According to PBEsol+DMFT, omega-niobium (Nb) [P6/mmm] has a γel of 2.597 mJ/(mol K²). As measured, Nb (bcc, Im-3m) has a Sommerfeld coefficient of 7.53 mJ/(mol K²).
According to r²SCAN, quasi-harmonic to first order, at constant pressure, with the electrons' part, if any, MgSc2S4 [Fd-3m] has a CP (r²SCAN, T = 300 K) of 156.8 J/(mol K).
According to r²SCAN, Fe₂RuZnN [P4/mmm] has a formation energy relative to the convex hull of 86 meV/atom, a cohesive energy (E_coh) of 4.40 eV per atom, a density of states at the Fermi level of 0.55 per eV per atom, a bare Sommerfeld coefficient of 6.55 mJ/(mol K²) and a density of 8.38 g/cm³.
According to GGA-PBEsol, InAlPAs [P3m1] has a standard entropy at 298.15 K of 120.88 J/(mol K).